Formula; Space group; Case; Method; Remark; Result
Al5P3As2; I-4m2; -; GGA-PBEsol; doubtful; me* 0.36 m_0
Ca (111) bonded to Ta2C (01−11); -; -; r2SCAN+rVV10; -; "ideal work of separation 1.94 J m⁻²; interfacial work of adhesion (bounded above by 2γ of the metal) 1.12 J m⁻²; equilibrium contact angle 0 °; separation between the metal and substrate slabs 2.59 Å"
Al(001)/GaAs(001) interface with As termination and Si on the Ga site; -; 1.56×10¹⁴ cm⁻²; r²SCAN; "an idealized interface; this method failed its lab check on Si and Ge"; "dopant energy on the Ga sublattice deep inside GaAs, relative to the primary interface site 0.74 eV; energy at the Ga site in the sixth atomic layer of GaAs relative to the main interface site 0.51 eV; site energy w.r.t. the main interface site (substituting for Ga, 4th GaAs atomic layer) 0.28 eV; energy at the Ga site in the second atomic layer of GaAs relative to the main interface site 0.00 eV"
Br6C2Zn; P21/c; external pressure of 2 GPa; r2SCAN+D3(BJ); -; volume per atom 25.3 Å³ per atom